Simulation summary

PBE run on Zr6FeNi2 (I4/mcm, No. 140) finished: net moment = 0.00 μB/formula unit
PBEsol run on Mn3FeAl6 (Amm2, No. 38) (remark: another spin order may be lower) finished: total spin moment = 4.42 μB/formula unit
r2SCAN run on GdScIr2H4 (Amm2, No. 38) (remark: the magnetic order is undecided) finished: net moment = 0.00 μB/formula unit
r2SCAN run on TiNb2Os3 (P2/m, No. 10) finished: net magnetic moment = 0.00 μB/formula unit
r2SCAN+U+rVV10 run on CdCl2-type nickel chloride finished: total spin moment per formula unit = 0.00 μB
r2SCAN run on Fe4CuZn5 (P4/mmm, No. 123) finished: magnetic moment = 0.00 μB/formula unit
vdW-DF-cx run on SnTaS2 (P63/mmc, No. 194) finished: total magnetic moment = 0.00 μB per formula unit
r2SCAN+rVV10 run on La2CuP2O (C2/m, No. 12) finished: magnetic moment = 0.00 μB per formula unit
r2SCAN run on Ra3GaN3 (P4/mmm, No. 123) finished: total magnetic moment = 0.00 μB/formula unit
HSE06 run on ZrRu2N3 (P4/mmm) (remark: another spin order may be lower) finished: total spin moment per formula unit = 1.36 μB
PBEsol run on GdLaO3 (P3m1, No. 156) (remark: other calculations of this phase find no net moment) finished: net magnetic moment per f.u. = 7.0 μB
r2SCAN+U run on Li12Mn2O9 (P1, No. 1) finished: total magnetic moment per formula unit = 8.00 μB
r2SCAN run on RbLaCrO4 (Pbcm, No. 57) finished: total spin moment = 0.00 μB/formula unit
SCAN run on HfTiCr2N4 (P2/m) (remark: doubtful; another spin order may be lower) finished: total magnetization = 4.01 μB per formula unit
vdW-DF3-opt2 run on La3Th2Te4I2 (R-3m, No. 166) finished: total magnetization = 0.00 μB per formula unit
PBE run on Y2Hf5O13 (C2) finished: total magnetic moment = 0.00 μB/formula unit
r2SCAN+rVV10 run on cubic cesium strontium bromide finished: net moment = 0.00 μB/formula unit
r2SCAN+rVV10 run on bismuth sulfide (Bi2S3) (C2/m, No. 12) finished: total spin moment = 0.00 μB per formula unit
r2SCAN run on monoclinic rubidium molybdate finished: total spin moment = 0.00 μB per formula unit
LDA run on Cs2MoOF5 (I4mm, No. 107) (remark: another spin order may be lower) finished: total spin moment per formula unit = 1.00 μB
vdW-DF2 run on MnPd5Ni6 (Pmm2) (remark: another spin order may be lower) finished: net magnetic moment = 8.53 μB per formula unit
r2SCAN run on GaAl2C (P3m1, No. 156) finished: magnetic moment = 0.00 μB/formula unit
r2SCAN+U run on Cu5ZnPt2O8 (Cmmm, No. 65) finished: magnetic moment per formula unit = 0.00 μB
r2SCAN run on Li2PoF6 (P-31m) finished: magnetic moment per formula unit = 0.00 μB
PBEsol run on SrCoSO2 (P4/mmm, No. 123) finished: total spin moment = 0.00 μB/formula unit
revPBE run on Ba2MnFeO6 (P4/mmm, No. 123) finished: magnetic moment = 6.88 μB/formula unit
optB88-vdW run on VOsPt2 (P4/mmm, No. 123) finished: net magnetic moment = 0.29 μB per formula unit
LDA run on ScMn2Si2 (I4/mmm, No. 139) (remark: other calculations of this phase find no net moment) finished: magnetic moment per formula unit = 3.36 μB
r2SCAN run on Zn3SnSb4 (I-42m, No. 121) finished: total magnetic moment = 0.00 μB per formula unit
mBEEF run on FePb2 (I4/mcm, No. 140) finished: total spin moment = 2.84 μB/formula unit
r2SCAN run on Ti6PtSb (Pm-3, No. 200) (remark: the magnetic order is undecided) finished: magnetic moment = 0.00 μB per formula unit
PBEsol run on MgRh6Ni (C2/m) (remark: another spin order may be lower) finished: net moment per formula unit = 0.69 μB